DFT results

- amorphous Ge12Sb48Te40: r²SCAN+rVV10 (remark: a learned potential made the glass; this method failed its lab check; its conductivities tend to be low) AF thermal conductivity at 100 K 0.142 W m⁻¹ K⁻¹, AF thermal conductivity at 150 K 0.148 W m⁻¹ K⁻¹, AF thermal conductivity at 200 K 0.150 W m⁻¹ K⁻¹, AF thermal conductivity at 250 K 0.151 W m⁻¹ K⁻¹, AF thermal conductivity at 400 K 0.152 W m⁻¹ K⁻¹, AF thermal conductivity at 500 K 0.152 W m⁻¹ K⁻¹
- MgCo2Al (P4/mmm): r2SCAN meta-GGA C11 176 GPa, C12 37.5 GPa, C13 58.1 GPa, C33 156 GPa, C44 112 GPa, C66 89.2 GPa
- ZrMo2O8 (C2/m): r²SCAN+D3(BJ) formation enthalpy -2.58 eV/atom
- nickel indium silicide Ni5InSi (P4/mmm, No. 123): r2SCAN meta-GGA ε″ (interband, 0.5 eV) 70, ε″ (interband, 0.75 eV) 61, ε″ (interband, 1 eV) 41, ε″ (interband, 1.25 eV) 47, ε″ (interband, 1.5 eV) 33, ε″ (interband, 2 eV) 16
- intermetallic SrIrNiZn, slab cut parallel to the (11-20) plane, about 8 Å thick: vdW-DF2 calculated band-gap energy 0.00 eV
- hafnium aluminum carbide Hf3Al3C (Fd-3m, No. 227): r2SCAN meta-GGA volume per atom 16.4 Å³ per atom
- CuSbTe (P213, No. 198), Se_Te defect, 1 in 8: r2SCAN meta-GGA a 6.521 Å, average of the 4 shortest interatomic distances from the doping site 2.651 Å, relative change in mean atomic volume -1.253 %
- BaGeO3 (P-62m, No. 189): r2SCAN meta-GGA largest thickness-shear coupling k² 0.4 %, largest thin-film piezoelectric coefficient e31,f 0.11 C m⁻², max. energy harvesting FoM 0.18 GPa
- silver gold telluride AgAuTe (C2/m, No. 12), n-type carriers: HSE06 with spin–orbit coupling S at carrier concentration 1e+18 cm⁻³ and T = 600 K 11 μV K⁻¹, S at carrier concentration 1e+19 cm⁻³ and T = 600 K 11 μV K⁻¹, S at carrier concentration 1e+20 cm⁻³ and T = 600 K 9 μV K⁻¹, S at carrier concentration 1e+21 cm⁻³ and T = 600 K -18 μV K⁻¹
- Sn2HfS4Se2 (P-3m1, No. 164): BEEF-vdW lowest optical phonon frequency at Γ (imaginary shown as negative) 14.23 1/cm
- silver zirconium fluoride AgZrF5 (Immm, No. 71), n-type carriers: r²SCAN with spin–orbit coupling S at carrier concentration 1e+18 cm⁻³ and T = 900 K -692 μV K⁻¹, S at carrier concentration 1e+19 cm⁻³ and T = 900 K -495 μV K⁻¹, S at carrier concentration 1e+20 cm⁻³ and T = 900 K -311 μV K⁻¹, S at carrier concentration 1e+21 cm⁻³ and T = 900 K -185 μV K⁻¹
- ordered Sr0.5Ca0.5PbTe2 (Imma, No. 74): r²SCAN0 calculated direct gap Eg,dir 3.310 eV
- rubidium cobalt hydride Rb2CoH5 (P4/mmm, No. 123): r2SCAN meta-GGA first-neighbor distance r(Co–H) 1.56 Å, first-neighbor distance r(Rb–H) 2.83 Å
- CoRb2Br2F2 (C2/m, No. 12): r²SCAN+U+rVV10 electric field gradient Vzz at F 7.16 ×10²¹ V/m², quadrupole asymmetry parameter for fluorine 0.40
- W (Im-3m, No. 229), neutral Va_W defect, W-rich: r2SCAN meta-GGA unrelaxed formation energy E_f 3.73 eV, net moment change 0.0 Bohr magnetons
- NiLi5OF5 (P4/mmm, No. 123): r²SCAN+U energy above hull (E_hull) 37 meV atom⁻¹, mass per unit volume 3.41 g/cc
- palladium gold tin antimonide Pd3AuSn2Sb6 (R-3, No. 148), (0001) surface plane, 11.3 Å film: DFT (PBEsol) surface energy per unit area 0.70 J/m²
- Ag2InGaS4 (I-4), (102) surface, ending in Ag2InGaS3 over S, from the bulk band edges: HSE06 hybrid DFT valence band maximum below the vacuum level 6.50 eV
- C12H10CdN2O8 (P2/c, No. 13): r²SCAN+rVV10 C46 -0.2 GPa
- Ba4Hf3O10 (I4/mmm): r²SCAN+rVV10 K0 148 GPa
- intermetallic ErNi2Al3 (P6/mmm, No. 191): r2SCAN meta-GGA partial DOS of Er 5d states at EF per eV and Er atom 0.53, partial DOS of Ni 3d states at EF per eV and Ni atom 0.29, partial DOS of Al 3p states at EF per eV and Al atom 0.20
- intermetallic Ba2Zn2In (Cmmm, No. 65): r2SCAN meta-GGA volume per atom 32.5 Å³ per atom
- huntite-type PrGa3B4O12: r²SCAN shifted to the HSE06 gap static index of refraction (electronic only) 1.78, high-frequency dielectric constant 3.18, refractive index at a wavelength of 589 nm 1.80, long-wavelength birefringence 0.062, refractive-index anisotropy at 589 nm 0.064, Abbe number (νd) 65
- intermetallic Ba2CuZn4Ga3 (P-4m2, No. 115): r2SCAN meta-GGA unscreened Drude plasma energy 4.23 eV, minimum principal-axis bare plasma energy ħω_p,min 3.21 eV, lowest plasmon excitation energy 10.93 eV, plasmonic quality factor −ε1/ε2 at 633 nm 0.29, solar absorptance of an opaque sample 38 %, T_vis of a 10 nm film 27 %